DFT results

Task: estimate the r2SCAN+rVV10 result for Sb3Sc2Si5 (P3m1).
Answer: conventional cell volume 1879 Å³ and number of atoms in the cell 80

Task: estimate the PBE result for RbTmO2 (R-3m).
Answer: cell volume (hexagonal axes) 202.0 Å³ and number of formula units Z 3

Q: What does PBEsol give for Sr4MgZnSb4 (Cm)?
A: The volume of the unit cell (20 atoms) is 643.0 Å³.

Q: What does PBEsol give for Mo3Ta2 (I4/mmm)?
A: The unit cell volume is 161.2 Å³, the number of atoms in the cell is 10 and the volume per atom is 16.12 Å³.

Q: What does PBEsol give for Co2CuNi3 (P4/mmm)?
A: The cell volume (6 atoms) is 63.12 Å³ and the volume per atom is 10.52 Å³.

Task: estimate the r2SCAN+SOC result for FNTh (R-3m).
Answer: unit-cell volume (hexagonal axes, 18 atoms) 282.4 Å³

Q: What does PBEsol give for Li3Nb2VCo3Al3 (Imm2)?
A: The volume of the conventional unit cell is 298.3 Å³, the number of atoms in the cell is 24 and the volume per atom is 12.43 Å³.

Task: estimate the LDA result for GeSc (Cmcm).
Answer: conventional cell volume 144.1 Å³ and number of atoms in the cell 8

Task: estimate the r2SCAN result for CoCu5Ni2 (I4/mmm).
Answer: conventional cell volume (16 atoms) 179.3 Å³

Q: What does PBEsol give for Ge4TiV (C2/m)?
A: The cell volume V (Z = 2) is 179.9 Å³.

Q: What does PBEsol give for Cu8Si (I4/mmm)?
A: The cell volume is 205.3 Å³ and the number of formula units Z is 2.

Task: estimate the r2SCAN result for MoPd (P-3m1).
Answer: unit cell volume 60.84 Å³ and number of formula units Z 2

Task: estimate the r2SCAN result for GeLuPt (Pnma).
Answer: unit cell volume (Z = 4) 222.0 Å³ and volume per atom 18.50 Å³

Task: estimate the HSE06 result for CrNbRuTa (P4mm).
Answer: cell volume 60.06 Å³, number of atoms in the cell 4 and volume per atom 15.02 Å³

Task: estimate the BLYP result for Cu4HfLi (F-43m).
Answer: conventional cell volume (24 atoms) 347.5 Å³

Q: What does rev-vdW-DF2 give for MoTe8W3 (P-6m2)?
A: The conventional cell volume is 305.3 Å³ and the number of formula units Z is 1.